DFT results

1. MgCd$_2$S$_3$ (Imm2), Mg vacancy defect ($\mathrm{Vac_{Mg}}$), in the growth that favours it most: r²SCAN with HSE06 band edges (remark: further charges may be stable) formation energy with Fermi level in mid gap 2.18 eV
2. Al2SbAs (P-4m2), C on Sb's site, in the growth that favours it most: r²SCAN+rVV10 with HSE06 band edges formation energy with Fermi level in mid gap 1.13 eV
3. Ag2In2SeS3 (C2), N on S's site, site 2b at 0 0.25 0.5, in the growth that favours it most: r²SCAN+rVV10 with HSE06 band edges formation energy with Fermi level in mid gap 3.51 eV
4. Cs$_3$Al$_2$Sb$_3$ (P2$_1$/m), Sb vacancy defect ($\mathrm{Vac_{Sb}}$), site 2e at 0.68 0.25 0.27, in the growth that favours it most: r²SCAN+rVV10 with HSE06 band edges (remark: further charges may be stable) formation energy with Fermi level in mid gap 0.97 eV
5. Ag$_2$BeSiSe$_4$ (I-4), P replacing Si ($\mathrm{P_{Si}}$), in the growth that favours it most: r²SCAN with HSE06 band edges formation energy with Fermi level in mid gap 1.04 eV
6. BiScS$_3$ (P2$_1$/m), H in an interstitial position ($\mathrm{H_{i}}$), in the growth that favours it most: r²SCAN+rVV10 with HSE06 band edges formation energy with Fermi level in mid gap 0.91 eV
7. YOF (P2$_1$/c), Mg replacing Y ($\mathrm{Mg_{Y}}$), in the growth that favours it most: r²SCAN with HSE06 band edges formation energy with Fermi level in mid gap 0.49 eV
8. YAM (Y$_4$Al$_2$O$_9$), N replacing O ($\mathrm{N_{O}}$), site 4e at 0.11 0.74 0.54, in the growth that favours it most: r²SCAN with HSE06 band edges formation energy with Fermi level in mid gap 1.74 eV